Zr3NbN4(11-20) slab [No. 166], thickness t = 8.0 Å; r2SCAN meta-GGA; E_surf 2.73 J/m2
MnPt4(010) slab [No. 65]; r2SCAN meta-GGA; E_surf 1.86 J/m2